When MgSrPdAg (R3m) is calculated with r2SCAN+D3(BJ), the conventional cell volume (hexagonal axes, Z = 3) is 287.1 Å³.